Computed values

TmZn3 (Pnma) | r2SCAN | resistivity times mean free path along worst axis: 25.5 ×10⁻¹⁶ Ω m²
V₄Mn₃Ga (Pmmm) | r2SCAN | colour CIELAB (L*): 75 | colour CIELAB (a*): 1 | colour CIELAB (b*): -2 | colour CIELAB (C*): 2
La2Cr2O3Se2 (I4/mmm) | PET-OMat-S (machine-learned potential) (remark: not the ground state) | lowest optical phonon at the zone centre (negative if imaginary): 55.11 cm⁻¹
CrB-type ScSi, -1% uniaxial strain along [010] | GAM | lowest optical phonon at the zone centre (negative if imaginary): 226.7 cm⁻¹
BaCaMgAsP (Cmc21), at 300 K | r²SCAN+rVV10 | lattice thermal conductivity (a): 3.6 W/(m K) | lattice thermal conductivity (b): 2.0 W/(m K) | lattice thermal conductivity (c): 2.6 W/(m K)
C₁₆H₁₂N₂O₅Pb (C2/c) | r²SCAN+rVV10 | electron mass within layers: 1.9 m_e | electron density of states mass: 6.8 m_e | effective density of conduction states at 300 K: 4.5e+20 per cm³ | distance to the next conduction band: 0.00 eV | hole mass: 2.4 m_e | hole mass within layers: 1.6 m_e
Tl₂EuP₂S₇ (P1̄) | HSE06 | calculated band gap: 0.38 eV
Ti3Ga5 (Pmmm), neutral Ga vacancy (site 4 of 4), 32-atom cell, Ga-rich | N12 (remark: doubtful: it includes the strain energy of another functional's geometry) | formation energy: 2.37 eV
Pb₃MgSe₂Te₂ (R3m) | rev-vdW-DF2 | electron effective mass: 0.19 electron masses
LaBiS (P4/nmm) | r²SCAN+rVV10 | bulk modulus: 69 GPa
Sn₂SiS₂Se₄ (P3m1), at 1 GPa | r²SCAN+D3(BJ) | lowest optical phonon at the zone centre (negative if imaginary): 22.69 cm⁻¹
Zr₆Cu₁₆Al₇ (Fm3̄m) | r2SCAN | states at the Fermi level: 0.39 per eV per atom
La₂Sn₂O₇ pyrochlore | r2SCAN | static dielectric constant: 16.7
Cr5S4 (I4/m) | r2SCAN | log moment slope with log volume: 0.67 | hydrostatic bulk modulus: 52.7 GPa
AgAu₃S₂ (R3̄m), electrons in the conduction band | HSE06+SOC | highest power factor over relaxation time (300 K): 14 ×10¹⁰ W/(m K² s) | highest power factor over relaxation time (600 K): 44 ×10¹⁰ W/(m K² s) | highest power factor over relaxation time (900 K): 79 ×10¹⁰ W/(m K² s)
Ti2NbSn (P42/mmc), (102) surface | r2SCAN | surface energy: 1.81 J/m²
CaCdAsH (P63mc) | MS-B86bl | formation energy: -0.56 eV per atom
CsCl-type MgAu | the RPA on the bulk modulus (on r²SCAN's orbitals) | bulk modulus by the RPA: 94 GPa
Ba3Br5Cl (C2/c) | HSE06 | calculated band gap: 5.84 eV
Mg₃In₄Ga (I4/mmm) | r2SCAN | states at the Fermi level per eV per atom of its element (In 5s): 0.12 | states at the Fermi level per eV per atom of its element (In 5p): 0.41 | states at the Fermi level per eV per atom of its element (Ga 4s): 0.22 | states at the Fermi level per eV per atom of its element (Ga 4p): 0.23
ordered EuMg₀.₅Zn₀.₅Al₃ (C222), +1.5% biaxial strain in the (100) plane | r2SCAN | spin polarisation near the Fermi level: 54.13 % | largest spin moment on one atom: 6.904 μB | energy relative to the unstrained cell: 3.973 meV/atom | mean in-plane stress, positive in tension: 1.930 GPa
KNp₂Te₆ (Immm) | SevenNet-l3i5 (machine-learned potential) | shear modulus (Hill average): 12.00 GPa | Young's modulus (Hill average): 31.40 GPa | Poisson's ratio (Hill average): 0.308 | longitudinal speed of sound in a polycrystal: 2.500 km/s | transverse speed of sound in a polycrystal: 1.317 km/s | elastic Debye temperature: 135.2 K
TiV2MoO6 (R3), +2.4% biaxial strain in the (11-20) plane | PBEsol | calculated band gap: 0.00 eV
Cs2SrCaCl6 (Fm-3m) | r²SCAN+rVV10 | highest NQR line (Cl): 2.05 MHz